Cs3CeY2Te6 (C2/m, #12) / r2SCAN+rVV10 / energy above hull (E_hull) 3 meV/atom / cohesive energy per atom 4.20 eV per atom / density 5.13 g/cm³ / formation energy E_f calculated with spin–orbit coupling (SOC) -1.664 eV per atom
Cs2SnSe3 (C2/m), at 300 K / r2SCAN+rVV10 / lattice thermal conductivity 0.36 W/m·K / κ_L (isotopically pure) 0.36 W/m·K / phonon thermal conductivity κ_ph in grains of size 100 nm 0.34 W/m·K / lattice thermal diffusivity 0.35 mm²/s / volumetric specific heat at constant volume 1.02 MJ/(m³ K) / heat-capacity-weighted anharmonic linewidth-to-frequency ratio in percent 6.6
CoSb(PO4)2 (P-1, #2) / r2SCAN+U / m_h* (∥ a) 8.3 m₀
3C-SiC (F-43m, #216), Al replacing Si paired with N replacing C / HSE06 hybrid DFT / binding energy for E_F at midgap (> 0 is attractive) 1.05 eV / binding energy for E_F at the CBM (> 0 is attractive) 1.05 eV
Y3Mg3IrCu2 (P-62m, #189), 193Ir Mössbauer spectrum / r2SCAN meta-GGA / isomer shift (IS) at the Ir site relative to Ir metal 1.74 mm/s
ordered Mg0.8Cd0.2S (I-4m2, #119) / r2SCAN meta-GGA / Raman shift Δν̃ of the most intense peak 56 cm⁻¹ / percent area of the most intense Raman band 41 / absolute Raman efficiency of the dominant peak 51 ×10⁻⁹ per cm per sr / differential Raman cross section per unit volume summed over all lines 120 ×10⁻⁹ per cm per sr / average high-frequency dielectric constant ε_∞ 4.05
NbMn4Ni15 (P4/mmm, #123) / r2SCAN meta-GGA / density of states at the Fermi level 0.47 per eV per atom
K3CuC4N4 (R3c, #161), neutral N-on-C antisite defect (3-fold site), supercell of 24 atoms / r2SCAN meta-GGA / net magnetic moment of the simulation cell (spin only) 1 μ_B / largest single-site spin moment (m_max) 0.197 μ_B
YNiHfN3 (Pnma, #62) / r2SCAN meta-GGA / density 8.87 g/cm³ / E_compound − E_competing phases 46 meV/atom / cohesive energy per atom 6.26 eV per atom
AsOF (P21, #4), relaxed from P1 / RPA@r2SCAN (remark: doubtful: it includes the strain energy of another functional's geometry) / formation energy per atom -1.72 eV per atom
Nb2CrMn (P4/mmm, #123), neutral Nb vacancy, supercell of 32 atoms / HSE06 hybrid DFT / electronic DOS in a window of about ±0.4 eV centered on the Fermi energy 0.647 states/eV per atom
Hf2Be2Tl (Cmmm, #65) / r2SCAN meta-GGA / abs(C_Q) for Be 0.378 MHz / highest ν_NQR(Be) 0.190 MHz / main component V_zz of the EFG tensor at Tl -27.5 ×10²¹ V/m² / quadrupole asymmetry parameter for thallium 0.55
VCoRh2 (P4/mmm, #123) / r2SCAN meta-GGA / unscreened plasma energy of the conduction electrons 4.97 eV / minimum Drude plasma frequency over polarization directions 4.46 eV / lowest bulk plasmon energy 9.77 eV / localized surface plasmon resonance quality factor −ε_1/ε_2 at 633 nm 0.10 / opaque-surface solar absorptance α_sol 32 % / visible light transmittance of a 10 nm film 8 %
BaEuMgSb2 (Cmc21) / HSE06 hybrid DFT / theoretical E_g^dir 0.57 eV
Tl2MnSiSe4 (I-42m) / r2SCAN+rVV10 / energy above hull (E_hull) 0.0 meV/atom / cohesive energy per atom 3.62 eV per atom / density 6.46 g/cm³ / formation energy E_f calculated with spin–orbit coupling (SOC) -0.608 eV per atom
BaCa2S3 (P-3m1, #164), holes / r2SCAN + spin-orbit coupling / maximum PF/τ at 300 K with a Seebeck coefficient of at least 100 μV/K in magnitude 8.1 ×10¹⁰ W/(m K² s)
RuAg3Co2 (P3m1, #156) / mTASK / net magnetic moment μ 0.90 μ_B/atom
h-BN (P63/mmc, #194), (0001) slab / r2SCAN+rVV10 / valence band maximum below the vacuum level 6.09 eV
MnInCr4Se8 (F-43m, #216) / r2SCAN meta-GGA / average Bader charge of Mn 1.14 e / average Bader charge of In 1.09 e / average Bader charge of Cr 1.25 e / average Bader charge of Se -0.90 e
BaMg4Ge3 (P4/mmm), holes / r2SCAN + spin-orbit coupling (remark: The undoped crystal's own electrons and holes change the coefficient by 10 μV/K or more up to 10²⁰ per cm³ at 300 K, up to 10²¹ at 600 K and up to 10²¹ at 900 K, and the second set's often at heavier doping and lower temperature too. Those values hang on the overlap, and on giving electrons and holes the same relaxation time. r2SCAN can close a real gap. HSE06 gives these bands no gap) / Seebeck coefficient (1e+18 cm⁻³ doping, 900 K) 32 μV K⁻¹ / Seebeck coefficient (1e+19 cm⁻³ doping, 900 K) 34 μV K⁻¹ / Seebeck coefficient (1e+20 cm⁻³ doping, 900 K) 52 μV K⁻¹ / Seebeck coefficient (1e+21 cm⁻³ doping, 900 K) 96 μV K⁻¹
LiAg2SbSe4 (I-4) / r2SCAN + spin-orbit coupling / SOC-induced split-off energy of the valence band 0.21 eV / spin splitting ΔE_VB 7 meV / linear spin-splitting coefficient for holes 0.24 eV Å / SOC-induced conduction-band spin splitting 0.00 meV
full-Heusler LuNi2Sn / r2SCAN meta-GGA / bulk elastic modulus 132 GPa
Y3ScO6 (R-3, #148) / r2SCAN meta-GGA / elastic modulus c15 9.3 GPa
FeTe (Cmme, #67) / r2SCAN+rVV10 / in-plane electron mass 1.2 m₀ / electron effective mass m_n* (density of states) 2.1 m₀ / effective density of states in the conduction band at 300 K 7.4e+19 cm^-3 / E(next same-spin CB) − E(lowest CB) 0.05 eV / hole mass 1.3 m₀ / effective hole mass in the layer plane 0.91 m₀